compound	space group	case	theory	result
YNiGa2	Cmcm	-	DFT (r2SCAN)	magnetic moment 0.00 μ_B/atom
GeS5	P1	-	r2SCAN+rVV10	magnetic moment 0.00 μ_B/atom
C3InV4	P6_3/mmc	-	DFT (r2SCAN)	K_0 220 GPa
Ra2Y(BO3)2Cl	P21/m	-	DFT (r2SCAN)	per-atom electron population of the occupied Y(4d) states 1.2; barycentre of the filled part of the Y 4d band referenced to the valence band edge E_v -3.19 eV; per-atom electron population of the occupied B(2p) states 1.1; barycentre of the filled part of the B 2p band referenced to the valence band edge E_v -3.99 eV; per-atom electron population of the occupied O(2p) states 5.0; barycentre of the filled part of the O 2p band referenced to the valence band edge E_v -2.36 eV
La6NiIr2	P21/c	-	DFT (r2SCAN)	EFG V_zz (Ni) 4.93 ×10²¹ V/m²; EFG asymmetry (Ni) 0.07; magnitude of C_Q(Ni) 19.3 MHz; maximum nickel nuclear quadrupole resonance (NQR) frequency 9.66 MHz
GaPSSe3	P1	at the lattice parameters of AlPSSe3	r2SCAN-L	theoretical lowest direct bandgap 2.033 eV
chalcopyrite magnesium silicon phosphide	I-42d	shear strain of +1.5% between the [100] and [001] directions	DFT (PBEsol)	lowest ω_opt(Γ) (< 0 if imaginary) 114.8 1/cm
As2CeO2YZn2	P4mm	-	DFT (r2SCAN)	per-atom electron population of the occupied Ce(5d) states 1.3; per-atom electron population of the occupied Ce(4f) states 1.2; per-atom electron population of the occupied Y(4d) states 1.3
GaPdSc2	Fm-3m	-	DFT (r2SCAN)	interband ε_2 at 0.5 eV 15; interband ε_2 at 0.75 eV 7.7; interband ε_2 at 1 eV 6.3; interband ε_2 at 1.25 eV 8.2; interband ε_2 at 1.5 eV 8.4; interband ε_2 at 2 eV 7.9
Ti4NbCo5	P4/mmm	at 4 GPa	DFT (PBEsol)	a 2.865 angstrom; unit cell dimension c 15.27 angstrom; mass density 7.668 g/cm³; nearest-neighbor distance averaged over all atoms 2.503 angstrom; shortest Ti nearest-neighbour distance 2.435 angstrom; longest Ti–neighbour distance in the first coordination sphere 2.996 angstrom
La4Ir2Te	R-3m	-	r2SCAN+rVV10	worst-axis ρ_0λ 104 ×10⁻¹⁶ Ω m²
BiNaTe3Zn	P2_1/m	-	r2SCAN+rVV10	EFG V_zz (Na) 0.44 ×10²¹ V/m²; EFG asymmetry (Na) 0.18; magnitude of C_Q(Na) 1.10 MHz; maximum sodium nuclear quadrupole resonance (NQR) frequency 0.554 MHz; EFG V_zz (Bi) -6.74 ×10²¹ V/m²; EFG asymmetry (Bi) 0.84